Computed values

At the DFT-PBE level, Ca2LaIrO6 (space group R-3) shows a conventional cell volume (hexagonal axes, Z = 3) of 432.8 Å³.
According to HISS, SnSi4Ge5 (space group Imm2) has a conventional cell volume of 445.2 Å³ and a number of formula units Z of 2.
According to optB88-vdW, Cu2Ga2MgSr (space group P-3m1, No. 164) has a conventional cell volume of 118.4 Å³, a number of atoms in the cell of 6 and a volume per atom of 19.73 Å³.
At the PET-OMAD-S (machine-learned potential) level, AlMo (space group Cmmm, No. 65) shows a conventional cell volume of 59.56 Å³ and a number of formula units Z of 2.
At the DFT-r2SCAN level, spinel Co2O4Zn shows a conventional cell volume of 524.7 Å³ and a number of formula units Z of 8.
At the DFT-r2SCAN level, RuSi2Y2 (space group C2/m, No. 12) shows a conventional cell volume of 395.4 Å³ and a number of formula units Z of 4.
At the DFT-PBEsol level, InGa2Sb3 (space group Pmm2) shows a conventional cell volume of 366.1 Å³, a number of formula units Z of 2 and a volume per atom of 30.51 Å³.
At the SevenNet-0 (machine-learned potential) level, Ca5NbO6 (space group C2/m, No. 12) shows a conventional cell volume of 322.3 Å³, a number of formula units Z of 2 and a volume per atom of 13.43 Å³.